Simulation summary

YPt2Ag [I4/mmm] | BEEF-vdW | lowest optical phonon at the zone centre (negative if imaginary): 96.59 cm⁻¹
ZrHf<sub>2</sub>SSe<sub>5</sub> [P3m1, #156], at 0.5 GPa | r2SCAN+rVV10 | lowest optical phonon at the zone centre (negative if imaginary): 19.79 cm⁻¹
HgZnS<sub>2</sub> [Pmc2<sub>1</sub>, #26] | DFT (PBEsol) | lowest optical phonon at the zone centre (negative if imaginary): 26.60 cm⁻¹
NaLuAs2O6 [R3] | r2SCAN meta-GGA | lowest optical phonon at the zone centre (negative if imaginary): -104.8 cm⁻¹ | mean electronic relative permittivity: 4.728 | long-wavelength refractive index (mean over directions): 2.175
As<sub>4</sub>Se<sub>4</sub>Br<sub>3</sub>Cl [Cm, #8] | r2SCAN+D3(BJ) | lowest optical phonon at the zone centre (negative if imaginary): 21.83 cm⁻¹
AgIr<sub>7</sub> [P4/mmm, #123] | SevenNet-0 (machine-learned potential) | lowest optical phonon at the zone centre (negative if imaginary): 38.07 cm⁻¹
CuSbTe [C2/c, #15] | r2SCAN meta-GGA | lowest optical phonon at the zone centre (negative if imaginary): 40.89 cm⁻¹
Ge<sub>3</sub>S<sub>2</sub>Se<sub>4</sub> [P-3m1, #164] | DFT-LDA | lowest optical phonon at the zone centre (negative if imaginary): 21.06 cm⁻¹
Sc3As2Bi [P-3m1] | DFT (PBEsol) | lowest optical phonon at the zone centre (negative if imaginary): 87.47 cm⁻¹
BaSn<sub>2</sub>O<sub>3</sub> [C2/c, #15] | r2SCAN meta-GGA | lowest optical phonon at the zone centre (negative if imaginary): 33.39 cm⁻¹ | mean electronic relative permittivity: 5.399 | long-wavelength refractive index (mean over directions): 2.324
PtAu<sub>5</sub> [Cmmm, #65] | r2SCAN meta-GGA | lowest optical phonon at the zone centre (negative if imaginary): 70.45 cm⁻¹
anti-ReO3-type Na<sub>3</sub>N | r2SCAN meta-GGA | lowest optical phonon at the zone centre (negative if imaginary): 101.0 cm⁻¹
In<sub>3</sub>Ga<sub>2</sub>N<sub>5</sub> [Imm2, #44] | r2SCAN meta-GGA | lowest optical phonon at the zone centre (negative if imaginary): 83.42 cm⁻¹ | mean lattice thermal conductivity at 300 K: 59.05 W/(m K) | mean lattice thermal conductivity at 300 K with a single isotope of each element: 61.35 W/(m K)
Ti6ZnSn [P4/mmm] | DFT (PBEsol) | lowest optical phonon at the zone centre (negative if imaginary): 114.3 cm⁻¹
Ca<sub>2</sub>Cu<sub>2</sub>Sn [Cmmm, #65], on the lattice of Y2Cu2Sn | HSE06 hybrid DFT | lowest optical phonon at the zone centre (negative if imaginary): 90.43 cm⁻¹
full-Heusler LuPd<sub>2</sub>Sn, +0.75% shear strain between [001] and [110] | HSE06 hybrid DFT | lowest optical phonon at the zone centre (negative if imaginary): 66.45 cm⁻¹
NaSrCO<sub>3</sub>F [P-6m2, #187] | DFT (PBEsol) | lowest optical phonon at the zone centre (negative if imaginary): -116.3 cm⁻¹ | mean electronic relative permittivity: 2.311 | long-wavelength refractive index (mean over directions): 1.520 | birefringence (extraordinary less ordinary index): -0.132
orthorhombic MoB, +1% biaxial strain in the (010) plane | r2SCAN meta-GGA | lowest optical phonon at the zone centre (negative if imaginary): 197.9 cm⁻¹
rock-salt PbS, -2% biaxial strain in the (111) plane | DFT (PBEsol) | lowest optical phonon at the zone centre (negative if imaginary): 70.15 cm⁻¹
ZnGaAlS2O2 [C2], -2% biaxial strain in the (001) plane | r2SCAN meta-GGA | lowest optical phonon at the zone centre (negative if imaginary): 106.1 cm⁻¹
MgZnTe2 [I-42d], +1% biaxial strain in the (110) plane, other dimensions held | HSE06 hybrid DFT | lowest optical phonon at the zone centre (negative if imaginary): 59.19 cm⁻¹
MnGa<sub>2</sub>S<sub>4</sub> [I-4, #82], -3% biaxial strain in the (001) plane | SevenNet-0 (machine-learned potential) | lowest optical phonon at the zone centre (negative if imaginary): 88.01 cm⁻¹
Cd<sub>3</sub>ZnSe<sub>3</sub>Te [Pm, #6], -2.4% biaxial strain in the (010) plane | HSE06 hybrid DFT | lowest optical phonon at the zone centre (negative if imaginary): 35.02 cm⁻¹
high-temperature hexagonal BaAl<sub>2</sub>O<sub>4</sub> | PET-MAD-S 1.6+D3(BJ) (machine-learned potential) | lowest optical phonon at the zone centre (negative if imaginary): 73.33 cm⁻¹
NbMo<sub>3</sub> [Fm-3m, #225] | DFT (PBEsol) | lowest optical phonon at the zone centre (negative if imaginary): 217.2 cm⁻¹ | electron-phonon coupling constant λ: 0.335 | electrons' mean free path at 300 K: 13.82 nm
AuCuIn2Te4 [I-42m] | PET-OMAD-S+D3(BJ) (machine-learned potential) | lowest optical phonon at the zone centre (negative if imaginary): 19.49 cm⁻¹
NiAs-type SnCu, +4.5% shear strain between [0001] and [11-20] | HSE06 hybrid DFT | lowest optical phonon at the zone centre (negative if imaginary): 88.74 cm⁻¹
Sc<sub>2</sub>Ti<sub>4</sub>C<sub>3</sub> [C2/m, #12], on the lattice of Zr4Sc2C3 | HSE06 hybrid DFT | lowest optical phonon at the zone centre (negative if imaginary): 148.4 cm⁻¹
CuIn<sub>2</sub>AsSe<sub>2</sub> [I-4m2, #119], +3% biaxial strain in the (001) plane, other dimensions held | DFT (PBEsol) | lowest optical phonon at the zone centre (negative if imaginary): 41.70 cm⁻¹
BaIrRhB2 [I-4m2] | PET-OMat-S (machine-learned potential) | lowest optical phonon at the zone centre (negative if imaginary): 70.79 cm⁻¹
In<sub>6</sub>P<sub>3</sub>AsSb<sub>2</sub> [P3m1, #156], -1.5% uniaxial strain along [1-100], other dimensions held | SG4 | lowest optical phonon at the zone centre (negative if imaginary): 20.09 cm⁻¹
CrSi [P213] | MACE-MPA-0 (machine-learned potential) | lowest optical phonon at the zone centre (negative if imaginary): 155.2 cm⁻¹